DFT results

| Formula | Symmetry | System | Theory | Remark | Result |
|---|---|---|---|---|---|
| SrSnC | P4/nmm | - | r²SCAN | - | ρ<sub>0λ</sub> along c 43.14 10⁻¹⁶ Ω m² |
| monoclinic LiCaMgSiN<sub>3</sub> | No. 12 | conduction-band electrons | r2SCAN with spin–orbit coupling | - | S at carrier concentration 1e+18 cm⁻³ and T = 600 K -660 μV/K; S at carrier concentration 1e+19 cm⁻³ and T = 600 K -462 μV/K; S at carrier concentration 1e+20 cm⁻³ and T = 600 K -267 μV/K; S at carrier concentration 1e+21 cm⁻³ and T = 600 K -102 μV/K |
| rhombohedral KLuTe<sub>2</sub> | No. 166 | - | HSE | - | calculated energy gap 2.08 eV |
| Na2NiS2 | Cmc21 | - | r2SCAN shifted to the HSE06 gap | - | n<sub>a</sub>(589 nm) 2.74; n<sub>b</sub>(589 nm) 2.16; real part of the refractive index for E ∥ c at 589 nm 2.31 |
| monoclinic Mg<sub>2</sub>CuGa | No. 11 | - | r²SCAN | - | imaginary part of the interband dielectric function at 3 eV 12; imaginary part of the interband dielectric function at 5 eV 3.2 |
| tetragonal MgBeS<sub>2</sub> | No. 122 | Li<sub>Mg</sub>, in the growth limit that most favours this defect | r2SCAN with HSE06 band edges | - | defect formation energy ΔH<sub>D</sub>,q (q = +1, E<sub>F</sub> = E<sub>V</sub>) 0.61 eV; defect formation energy ΔH<sub>D</sub>,q (q = 0, E<sub>F</sub> = E<sub>V</sub>) 0.95 eV; defect formation energy ΔH<sub>D</sub>,q (q = -1, E<sub>F</sub> = E<sub>V</sub>) 1.95 eV |
| trigonal Sr<sub>3</sub>LaAgMn<sub>2</sub>O<sub>9</sub> | No. 150 | - | r2SCAN+U | - | bulk modulus 122 GPa |
| a-Ca<sub>0.1</sub>Mg<sub>0.1</sub>Si<sub>0.2</sub>O<sub>0.6</sub> | - | Cr<sub>Mg</sub> | HSE | this method failed its lab check; a learned potential made the glass; HSE06 spreads holes too much in silica | standard deviation of the (+2/+1) trap level above E<sub>V</sub> among sites 0.60 eV; standard deviation of the (+1/0) trap level above E<sub>V</sub> among sites 0.71 eV; standard deviation of the (0/-1) trap level above E<sub>V</sub> among sites 0.39 eV |
| C20H14CuN10O14S4 | P-1 | - | r2SCAN+rVV10 shifted to the HSE06 gap | - | calculated excess of the optical onset over the energy gap 0.20 eV; optical absorption edge at 10 μm⁻¹ (direct transitions only) 3.34 eV; direct absorption coefficient at 589 nm 0.00 per μm; photovoltaic efficiency limit of a 0.5 μm film from direct optical transitions 5.9 % |
| tetragonal MgInAlTe<sub>4</sub> | No. 82 | V<sub>Mg</sub> | r2SCAN+rVV10 with HSE06 band edges | further charges may be stable | number of singly occupied orbitals in the +1 charge state 1; number of singly occupied orbitals in the 0 charge state 0.00; number of singly occupied orbitals in the -1 charge state 1; number of singly occupied orbitals in the -2 charge state 0.00 |
| AlBN2 | Pc | (010) surface, 11.3 Å film | TM | doubtful: it includes the strain energy of another functional's geometry | γ<sub>surf</sub> 2.47 J m⁻² |
| hexagonal InS | No. 194 | absolute temperature 600 K | r2SCAN+rVV10 | - | cutoff frequency for 50% of the phonon heat transport 47 cm⁻¹; cutoff frequency for 90% of the phonon heat transport 90 cm⁻¹ |